Calculated properties

dreyerite (BVO), (001) in-plane biaxial strain of +1.6% by HSE06+BSE → Eb^exc of the direct-exciton ground state 0.631 eV, spectral position of the lowest-energy bright exciton 3.384 eV, n(589 nm) with excitonic effects 2.432; vs measured: unstrained BiVO4 (phase not stated): refractive index = 2.45 (single crystal, at 670 nm, mean refractive index)
NiZr₂N (space group #63) by r2SCAN → Ni-site Vzz 5.17 ×10²¹ V/m², EFG asymmetry (Ni) 0.93, Ni quadrupolar coupling magnitude 20.3 MHz, highest nuclear quadrupole resonance frequency of nickel 11.5 MHz, N-site Vzz -1.25 ×10²¹ V/m², EFG asymmetry (N) 0.58
InLa₂TlO₆ (space group #14) by r2SCAN → formation energy from the elements -2.51 eV atom⁻¹
Cr(110)/polar orthorhombic hafnia-type HfO₂(110) by r2SCAN+rVV10 with HSE06 band edges → electron barrier height 1.86 eV
Sr2AlRuO6 (space group R-3m) by r2SCAN → average Sr Bader charge 1.65 e, average Al Bader charge 2.59 e, average Ru Bader charge 2.03 e, average O Bader charge -1.32 e
O1-nickel dioxide (space group #164), 300 K by r2SCAN+U+rVV10 → wavenumber below which modes carry 50% of the heat in a polycrystal with 100 nm grains 204 1/cm, wavenumber below which modes carry 90% of the heat in a polycrystal with 100 nm grains 384 1/cm
AlRh₅Mn₂B₂ (space group #127) by r2SCAN → Mn 3d PDOS at EF (states/eV/Mn atom) 0.18, Rh 4d PDOS at EF (states/eV/Rh atom) 0.32, Al 3p PDOS at EF (states/eV/Al atom) 0.19, B 2p PDOS at EF (states/eV/B atom) 0.14
AgAuPdCa (space group #119) by PBEsol → min. optical phonon freq. at Γ (imag. as negative) 99.95 1/cm, phonon contribution to the basal-plane electrical resistivity at 300 K 6.584 μΩ·cm, c-axis ρe-ph at 300 K 5.121 μΩ·cm, λe-ph 0.142, electron mean free path at 300 K 26.00 nm
CsP₇ (space group #57) by r2SCAN+rVV10 → VB1–VB2 splitting 0.11 eV
Y2ScZnN (space group P4/mmm) by r2SCAN → mean imaginary part of the interband dielectric function from 800 to 2500 nm 16
non-crystalline W₃Zr₂ by r2SCAN (remark: a learned potential made the glass; this method failed its lab check) → total thermal conductivity at 100 K 2.03 W/(m K), total thermal conductivity at 150 K 2.89 W/(m K), total thermal conductivity at 200 K 3.72 W/(m K), total thermal conductivity at 250 K 4.55 W/(m K), total thermal conductivity at 400 K 7.08 W/(m K), total thermal conductivity at 500 K 8.79 W/(m K)
BiSnSbO6 (space group P-31c), Nb on Sn's site by r2SCAN with HSE06 band edges → E(0/1+) - E_VBM 2.47 eV